Computed values

TaMoN2 in Pmn21 by DFT (PBEsol) → lowest optical phonon at the zone centre (negative if imaginary) 71.83 cm⁻¹
ZrNbC2 in R-3m, no. 166 by DFT (r2SCAN) → electrons per atom (filled shells, Zr 4d) 2.8, electrons per atom (filled shells, Nb 4d) 3.8, electrons per atom (filled shells, C 2p) 3.3, band centre from the Fermi level (filled shells, C 2p) -3.73 eV
C15H16ClCuN3O2 in P-1, no. 2 by r2SCAN+rVV10 → other spins edge below the valence band top 0.20 eV, other spins edge above the conduction band bottom 0.28 eV
RbHg2 in Imma by DFT (r2SCAN) → states at the Fermi level per eV per atom of its element (Hg 5d) 0.005
Zr3TiN in Pm-3m, no. 221 by DFT (r2SCAN) → shear modulus 79.2 GPa, Young's modulus 200 GPa, Poisson ratio 0.26, density 6.09 g/cm³, hydrostatic bulk modulus 140 GPa, universal anisotropy index 0.09
AgMg2InS4 in Cm, no. 8 by a thermal average over PBEsol's bands (fitted to HSE06's, with spin-orbit coupling) (remark: not converged) → holes' conductivity mass on HSE06's bands 1.206 mₑ
Y2CuInS4 in Cmcm, no. 63, p-type transport by HSE06 with spin–orbit coupling → highest power factor over relaxation time (with a coefficient of at least 100 microvolt per K, 300 K) 3.6 ×10¹⁰ W/(m K² s), highest power factor over relaxation time (with a coefficient of at least 100 microvolt per K, 600 K) 9.6 ×10¹⁰ W/(m K² s)
MgPdAu2 in P4/mmm by DFT (r2SCAN) → states at the Fermi level 0.19 per eV per atom
pyrochlore-type lanthanum zirconate (110)/zinc-blende boron nitride (110) interface by r2SCAN+rVV10 → work of separation 1.06 J/m², shortest distance across 1.46 Å, interface dipole -2.21 eV
Gd4IrIn in F-43m, no. 216 by DFT (r2SCAN) → shear modulus 28.5 GPa, Young's modulus 74.6 GPa, Poisson ratio 0.31, density 9.52 g/cm³, hydrostatic bulk modulus 64.9 GPa, universal anisotropy index 0.04
CrGa2Sb2 in Ibam, (010) surface, 11.7 Å film by DFT (r2SCAN) → work function 4.70 eV
Ti3TaCo4 in R-3m, no. 166 by EAM (force field) → volume 14.1 Å³/atom